crystal; space group; case; theory; remark; heat of solution with respect to the pure elemental solute [eV]
B13 C2; R-3m, #166; isolated Cu solute atom; r2SCAN meta-GGA; "it replaces C; with a chemical potential of -0.69 eV for the replaced atom"; 0.74